{"formula": "tetragonal CoIr₈", "sg": "I4/mmm, no. 139", "case": "dilute-limit Pt incorporation", "xc": "r2SCAN", "ΔH_sol(Pt) [eV]": 0.03, "solution energy of Pt referenced to its chemical potential at saturation [eV]": 0.50, "change in supercell volume due to one Pt atom [Å3]": 4.1}